Simulation summary

Within r²SCAN with HSE06 band edges, interstitial V in Mg2V2O7 (P-1) (remark: further charges may be stable) is found to have a no. of unpaired electrons for defect charge +5 of 0.00, a no. of unpaired electrons for defect charge +4 of 1, a no. of unpaired electrons for defect charge +3 of 2 and a no. of unpaired electrons for defect charge +2 of 3.
A Fe substitutional on Li in orthorhombic LiSi$_2$N$_3$ (Cmc2$_1$) was studied in DD-RSH-CAM, where its (2-/-) charge transition level above the VBM equals 7.60 eV and its (2-/-) charge transition level below the CBM equals 0.06 eV.
Within r²SCAN+U+rVV10, monoclinic Br2HgV (P2/c) is found to have an in-plane effective electron mass m*$_e$,∥ of 0.27 mₑ, an electron effective mass m$_n$* (density of states) of 0.99 mₑ, a conduction-band effective DOS at 300 K of 2.5e+19 per cm³, an energy distance to the next-lowest conduction band with the same spin orientation of 0.00 eV, a m$_h$* of 0.87 mₑ and a hole effective mass parallel to the layers of 0.61 mₑ.
A Na substitutional on K in monoclinic KCNSe (P2$_1$/c) (1 in 8) was studied in B1WC, where its calculated maximum gap around the Fermi energy equals 4.751 eV and its calculated E$_{LUMO}$ − E$_{HOMO}$ equals 4.751 eV.
tetragonal Ca$_2$Cu$_4$Sn$_3$Ge (P$\bar{4}$m2) was studied in DFT-r2SCAN, where its plasma frequency ω$_p$ equals 5.71 eV, its rms band velocity at the Fermi level equals 8.35 ×10⁵ m/s, its ρ$_{0λ}$ product equals 13.0 ×10⁻¹⁶ Ω m², its minimum plasma frequency equals 5.01 eV, its highest plasma frequency ω$_p$ in any direction equals 6.03 eV and its resistivity × MFP along the best axis equals 11.5 ×10⁻¹⁶ Ω m².
K in an interstitial position in diamond-cubic germanium (Fd$\bar{3}$m) (in the growth that favours it most) was studied in r²SCAN with HSE06 band edges, where its formation energy for E$_F$ in the middle of the band gap equals 3.99 eV.
Within DFT-HSE06, cubic zinc nitride (Ia$\bar{3}$) is found to have a calculated bandgap energy of 0.9 eV. In the lab, Zn3N2 (anti-bixbyite, Ia-3) shows an optical gap of 1.49 eV (direct; sputtered polycrystalline film with about 5 at.% oxygen, Tauc plot).
Within N12, neutral Cu in an interstitial position in rhombohedral CsBeBr$_3$ (R3m) (35-atom cell, from the pure elements) (remark: doubtful: it includes the strain energy of another functional's geometry) is found to have an E$_{form}$ of 2.8 eV.
orthorhombic dicopper oxide (Cmcm) was studied in r²SCAN+SOC (remark: The undoped crystal's own electrons and holes change the coefficient by 10 μV/K or more up to 10¹⁸ per cm³ at 600 K and up to 10¹⁹ at 900 K, and the second set's often at heavier doping and lower temperature too. Those values, of which some even have their sign reversed, hang on the gap, and on giving electrons and holes the same relaxation time. r2SCAN usually makes a gap too narrow. HSE06 gives these bands a gap of 1.89 eV), where its intrinsic Seebeck coefficient at 600 K with DOS scattering equals -521 μV/K and its intrinsic Seebeck coefficient at 900 K with DOS scattering equals -401 μV/K.
tetragonal NiPt$_5$Fe$_2$ (I4/mmm) (-3.6% biaxial strain in the (001) plane) was studied in EAM (force field), where its lowest zone-center optical phonon frequency (negative if imaginary) equals 43.57 cm⁻¹.
A C substitutional on As in tetragonal BeCdSn$_2$As$_4$ (I$\bar{4}$) (in the growth that favours it most) was studied in r²SCAN+rVV10 with HSE06 band edges, where its formation energy for E$_F$ in the middle of the band gap equals 2.45 eV.
Within PET-OMat-S+D3(BJ) (machine-learned potential), a neutral S-on-Se antisite (site 1 of 7) in triclinic ZrSn$_3$SSe$_7$ (P1) (24-atom cell, from the pure elements) is found to have an E$_{form}$ of -0.4 eV.
Within r²SCAN+rVV10, CdBeTe2 (Pmc21) (at 300 K) is found to have a phononic part of the thermal conductivity of 7.0 W/(m·K), a κ$_{lat}$ without phonon-isotope scattering of 7.2 W/(m·K), a κ$_L$ at 100 nm grain size of 3.4 W/(m·K), a lattice thermal diffusivity of 5.2 mm²/s, a volumetric heat capacity at constant volume of 1.35 MJ/(m³ K) and an anharmonic phonon linewidth as a percentage of phonon frequency (weighted by heat capacity) of 0.87.
Within CHGNet 0.3.0 (machine-learned potential), tetragonal MoNbO$_4$ (P$\bar{4}$2$_1$m) (remark: doubtful: it relaxed to a cell whose proportions differ from the given one's by over 8%; without LO-TO splitting) is found to have a maximum zone-center phonon frequency (no LO-TO splitting) of 687 cm⁻¹.
Within r²SCAN+rVV10, monoclinic ZrTa$_2$Se$_6$ (C2/m) is found to have an energy cost of exfoliation per unit area (ΔE$_{exf}$) of 22.6 meV/Å², an E$_{exfoliation}$ of 84 meV/atom, an E$_{exf}$ (lower-energy stacking) of 22.9 meV/Å², a N(E$_F$) of the monolayer of 0.45 per eV per atom and a monolayer work function of 4.96 eV.
A N substitutional on Si in orthorhombic Ca$_3$SiO (Pnma) was studied in r²SCAN with HSE06 band edges, where its (0/+) charge transition level above the VBM equals 0.43 eV and its donor ionization energy (0/+) equals 0.19 eV.
Ba2AuAt (R-3m) was studied in DFT-HSE06, where its calculated band gap including spin-orbit coupling equals 0.21 eV.
Within r²SCAN+U, tavorite lithium vanadium fluorophosphate is found to have an electron occupation of the 3d subshell per vanadium atom of 3.0, an occupied V 3d band centre relative to the VBM of -2.44 eV, an electron occupation of the 3p subshell per phosphorus atom of 1.0, an occupied P 3p band centre relative to the VBM of -6.79 eV, an electron occupation of the 2p subshell per oxygen atom of 5.1 and an occupied O 2p band centre relative to the VBM of -4.50 eV.
Within r²SCAN+rVV10 shifted to the HSE06 gap, monoclinic Cs$_2$CeSnSe$_4$ (P2/m) is found to have a calculated blueshift of the absorption onset from the bandgap of 0.16 eV, a photon energy at which the direct absorption coefficient reaches 10 μm⁻¹ of 1.35 eV, an α$_{dir}$(589 nm) of 2.9 per μm and a limiting efficiency of a 0.5-micrometre-thick solar cell based on the direct absorption spectrum of 22.6 %.
Within r²SCAN+rVV10 with dielectric-dependent hybrid r²SCAN band edges, a ZnSnAs$_2$(110)/CuInSe$_2$(110) stack (remark: not checked against measurements) is found to have a VBM of the film relative to the substrate of 0.33 eV and a CBM of the film relative to the substrate of 0.18 eV.
chalcopyrite-type CuPN$_2$ was studied in DFT-HSE06, where its calculated bandgap energy equals 3.3 eV.
Within strained cells' levels (r²SCAN, without spin-orbit coupling), orthorhombic Ag$_2$SiTe$_3$ (Cmc2$_1$) (temperature: 600, bands: hse06, carriers: holes, doping: 19) is found to have a deformation potential constant for holes of 2.6 eV.
K0.5Ag0.5NbO3/BiScO3 on AgNbO3(001) was studied in a dielectric-dependent hybrid+SOC, where its VBM of the first layer relative to the second layer equals -0.636 eV, its calculated band gap of the first layer equals 2.68 eV and its calculated band gap of the second layer equals 3.61 eV.
Within r²SCAN+rVV10 shifted to the HSE06 gap, monoclinic Li$_2$ScBr$_5$ (Cm) is found to have a n(0) of 1.71, an ε$_∞$ of 2.93, a refractive index at a wavelength of 589 nm of 1.75, a Δn (long-wavelength limit) of 0.040, a double refraction for 589 nm light of 0.045 and a V$_d$ of 26.
Zn2TeSe (R3m) was studied in r²SCAN+rVV10, where its electron occupation of the 3d subshell per zinc atom equals 10, its occupied Zn 3d band centre relative to the VBM equals -7.02 eV, its electron occupation of the 5s subshell per tellurium atom equals 1.9, its occupied Te 5s band centre relative to the VBM equals -11.28 eV, its electron occupation of the 5p subshell per tellurium atom equals 5.1 and its occupied Te 5p band centre relative to the VBM equals -2.54 eV.
triclinic C$_{36}$H$_{20}$F$_8$N$_4$O$_8$ (P$\bar{1}$) was studied in r²SCAN+rVV10, where its C–H nearest-neighbor distance equals 1.08 Å, its H–N nearest-neighbor distance equals 1.10 Å, its H–O nearest-neighbor distance equals 1.14 Å, its C–O nearest-neighbor distance equals 1.22 Å, its C–F nearest-neighbor distance equals 1.33 Å and its C–N nearest-neighbor distance equals 1.33 Å.
Fm-3m PrH2(110) on P42/ncm AuI(001) was studied in r²SCAN+rVV10, where its shortest film–substrate distance equals 2.92 Å and its dipole potential step across the interface equals -3.19 eV.
orthorhombic LiGaSSe (I2$_1$2$_1$2$_1$) (-3% biaxial strain in the (010) plane) was studied in DFT-HSE06, where its unit-cell edge length a equals 5.485 Å, its unit cell dimension b equals 5.948 Å, its unit-cell parameter c equals 10.27 Å, its density ρ equals 3.722 g/cm^3, its nearest-neighbor distance averaged over all atoms equals 2.345 Å and its distance from Ga to its farthest first-shell neighbor equals 2.394 Å.
orthorhombic In$_3$Ga$_9$Al$_2$ (Immm) was studied in DFT-r2SCAN, where its average Bader charge of In equals 0.27 e, its average Bader charge of Ga equals -0.25 e and its average Bader charge of Al equals 0.74 e.
a Re$_3$B/CdZnTe$_2$(110) Schottky junction was studied in r²SCAN with HSE06 band edges (remark: this method failed its lab check), where its electron barrier height equals 0.29 eV and its hole barrier height equals 1.18 eV.
hexagonal LuNiP (P6$_3$/mmc) was studied in DFT-r2SCAN, where its atomic volume equals 16 Å^3/atom.
Within DFT-HSE06, trigonal DySnSbO$_6$ (P312) (remark: 4f levels left out) is found to have a calculated bandgap energy of 4.9 eV.